Calculated properties

| formula | space group | theory | result |
|---|---|---|---|
| YFe3 | R-3m, rhombohedral | r2SCAN+D3 | conventional cell volume (hexagonal axes, Z = 9) 559.1 Å³; volume per atom 15.53 Å³ |
| AgAl3O5 | P-1, triclinic | r2SCAN | unit cell volume 357.8 Å³; number of formula units Z 4 |
| Ag2HgSiO4 | Fmm2, orthorhombic | r2SCAN | unit cell volume 459.8 Å³; number of atoms in the cell 32 |
| Ti6Pd7Al16 | I4mm, tetragonal | r2SCAN | volume of the unit cell 908.3 Å³; number of atoms in the cell 58 |
| Mn2RuAl5 | Imm2, orthorhombic | PET-OMat-S (machine-learned potential) | unit-cell volume 433.1 Å³; number of atoms in the cell 32; volume per atom 13.53 Å³ |
| V2Pd5Rh | I4/mmm, tetragonal | vdW-DF2 | cell volume V (16 atoms) 254.3 Å³ |
| TiSn2SiO8 | P3m1 | SevenNet-0 (machine-learned potential) | conventional cell volume (12 atoms) 299.2 Å³ |
| NbTa5 | Cmmm, orthorhombic | r2SCAN+rVV10 | conventional cell volume 214.7 Å³; number of formula units Z 2; volume per atom 17.89 Å³ |
| Ba14AcBi6In6TaO42 | R-3, rhombohedral | r2SCANh | conventional cell volume (hexagonal axes) 3205 Å³; number of formula units Z 3 |
| Ta6Ru5Rh | C2/m, monoclinic | PET-OMat-S (machine-learned potential) | conventional cell volume (24 atoms) 384.6 Å³; volume per atom 16.02 Å³ |
| CsCaAs | P4/nmm, tetragonal | SevenNet-l3i5 (machine-learned potential) | unit cell volume (Z = 2) 233.8 Å³ |
| Ba12Ga3AlTe2O24 | Pm, monoclinic | r2SCAN+rVV10 | conventional cell volume 647.6 Å³; number of formula units Z 1 |
| CuVOTe | P4/nmm, tetragonal | PBEsol | unit-cell volume 121.5 Å³; number of formula units Z 2 |
| TiPt2S3Se3 | Cm, monoclinic | rev-vdW-DF2 | unit-cell volume 367.0 Å³; number of atoms in the cell 18 |
| rhombohedral WS2 | - | GFN1-xTB (tight binding) | volume of the conventional unit cell (hexagonal axes, Z = 3) 152.5 Å³ |
| CaMgHg2Zn3S7 | Cm, monoclinic | PBEsol | unit cell volume (28 atoms) 635.8 Å³; volume per atom 22.71 Å³ |